crystal & symmetry & functional & unit-cell volume (40 atoms) [Å³] & volume per atom [Å³] \\
\hline
Ge2MoO7 & I212121 & r²SCAN+rVV10 & 587.6 & 14.69 \\